{"compound": "HfZr5N6", "space_group": "Pmmm, orthorhombic", "method": "PET-OMat-S (machine-learned potential)", "cell volume [Å³]": 144.7, "number of formula units Z": 1, "volume per atom [Å³]": 12.05}
{"compound": "orthorhombic ZnSiN2", "method": "HSE06+D3", "cell volume (Z = 4) [Å³]": 161.0, "volume per atom [Å³]": 10.06}
{"compound": "Ru2PN3", "space_group": "Pm, monoclinic", "method": "DFT-r2SCAN", "cell volume [Å³]": 62.38, "number of atoms in the cell": 6}
{"compound": "BaSrHfTiO6", "space_group": "Pmmm, orthorhombic", "method": "DFT-PBE", "cell volume (10 atoms) [Å³]": 135.2, "volume per atom [Å³]": 13.52}